Calculated properties

According to HSE06, monoclinic FeBa2TeO6 in #12 has a largest sphere-integrated Fe moment magnitude of 3.40 μ_B.

At the phonons alone in r2SCAN, at 300 K level, monoclinic HfSc5N4 in #12 shows a r2SCAN electron mean free path at 300 K of 6.0 nm.

According to r²SCAN, Ag4Au3Sn2 in C2/m has an unscreened free-electron (Drude) plasma energy of 6.68 eV, a lowest bare plasma energy over all polarisations of 5.97 eV, a −ε_1/ε_2 at 633 nm of 1.3, an opaque-surface solar absorptance α_sol of 22 %, a T_lum (film thickness 10 nm) of 28 % and a hyperbolic window width of 0.00 eV.

At the HSE06 level, tetragonal ZnHg2MgTe4 in #115 shows a frequency of the lowest Γ-point optical mode (negative values denote imaginary frequencies) of 25.26 cm-1.

According to r²SCAN, A15 SnMo3 in #223 (+1.6% biaxial strain in the (110) plane) has a frequency of the lowest Γ-point optical mode (negative values denote imaginary frequencies) of 96.89 cm-1.

According to GGA-PBEsol, hcp Rh in #194 (at 4 GPa) has an electron-phonon resistivity at 300 K of 7.4 μΩ-cm. Experiment gives Rh (Fm-3m) at ambient pressure a resistivity of 4.3 μΩ cm (273 K, residual resistivity subtracted).

According to r²SCAN, orthorhombic CuLa4Si3 in #25 has an E_form of -0.64 eV atom⁻¹.

At the r2SCAN+rVV10 level, monoclinic Zn2BaK2Se4 in #12 shows a principal EFG component V_zz at the K site of 1.12 ×10²¹ V/m², a (V_xx − V_yy)/V_zz at the K site of 0.22, a K quadrupolar coupling magnitude of 1.63 MHz, a highest K NQR frequency of 0.821 MHz, a principal EFG component V_zz at the Ba site of 11.1 ×10²¹ V/m² and a (V_xx − V_yy)/V_zz at the Ba site of 0.87.

According to r²SCAN, the (10-10) surface of Mn2AlC in P63/mmc (ending in Al (out of Mn2Al) over 2 Mn (out of Mn2Al) and 2 C) has a mean of the two principal surface stresses (tension positive) of 1.2 N/m.

According to LDA, tetragonal Ni3FeV2 in #123 (on the lattice of Mn2FeNi3) has a net magnetization of 0.45 μ_B/atom.

According to SOGGA11, GeSiC2 in R3m (+0.5% uniaxial strain along [0001]) has a calculated VBM–CBM gap of 0.00 eV.

According to HSE06, a missing arsenic atom in monoclinic Sb2AsS2 in #12 has a (+/0) charge transition level above the VBM of 0.64 eV and a (+/0) charge transition level below the CBM of 0.00 eV.

According to rVV10, C13H10N4O5 in C2 has an E_form of -0.21 eV atom⁻¹.

According to HSE06, monoclinic MoP2O7 in #14 has a largest sphere-integrated Mo moment magnitude of 1.10 μ_B.

According to HSE06, fluorine hopping between interstitial positions in rock salt MgO (q=-1) (remark: this method missed its lab check) has an activation energy for 3D migration of 0.80 eV.

According to HSE06, Si2S3O in C2 (+1% biaxial strain in the (010) plane) has a maximum distance from S to its first-shell neighbors of 2.143 Å and a lattice strain perpendicular to the (010) planes of -0.405 %.